r2SCAN meta-GGA run on monoclinic Sc₂Ni₂Si (space group C2/c, No. 15) finished: bare conduction-electron plasma energy E_p = 2.84 eV, smallest eigenvalue of the unscreened plasma frequency tensor = 2.22 eV, lowest volume plasmon energy E_p = 15.22 eV, Q_LSP (−ε′/ε″) at 633 nm = 0.09, solar energy absorption of an opaque layer = 43 %, VLT (10 nm film) = 29 %
HSE06 hybrid DFT run on tetragonal ZnInGaTe₄ (space group I4̄, No. 82) finished: theoretical E_g^dir = 1.79 eV
r2SCAN meta-GGA run on monoclinic CsTlF₂ (space group C2/m, No. 12) finished: theoretical E_g^dir = 4.25 eV, theoretical band gap with SOC = 3.95 eV
r2SCAN meta-GGA run on orthorhombic YNiC₂ (111) surface (space group Amm2, No. 38), top layer C, then C and Y and, on the other side, top layer Ni, then Y finished: averaged surface energy E_surf = 1.50 J m-2, average tensile surface stress (τ_11 + τ_22)/2 = 0.5 N/m
r2SCAN+rVV10 run on monoclinic RbTlSiTe₂S (space group C2/m, No. 12) finished: tellurium 5s occupation number per atom = 1.8, centroid of the occupied Te 5s PDOS (E_VBM = 0) = -10.23 eV, tellurium 5p occupation number per atom = 4.5, centroid of the occupied Te 5p PDOS (E_VBM = 0) = -1.53 eV, sulfur 3p occupation number per atom = 4.6, centroid of the occupied S 3p PDOS (E_VBM = 0) = -3.53 eV
GGA-PBEsol run on trigonal Ba₃Nb₂TiO₉ (space group P3̄m1, No. 164) finished: bulk elastic modulus = 181 GPa
r2SCAN meta-GGA run on diamond-cubic Si, Sn hopping between interstitial positions, neutral charge state (remark: In r2SCAN a form with the displaced host atom further from the guest, or the host further rearranged, lies up to 0.1 eV below the lowest compact form) finished: migration energy E_m for 3D transport = 0.73 eV
r2SCAN+rVV10 and r2SCAN run on CuPt-ordered In2AsP (space group R3m) finished: C11 = 114 GPa, C12 = 44.5 GPa, C13 = 37.4 GPa, C33 = 122 GPa, C44 = 27.0 GPa, C14 = -10.3 GPa